DFT results

MgPdF<sub>4</sub> (Cmmm) | DFT (r2SCAN) | volume of the conventional unit cell (12 atoms): 148.4 Å³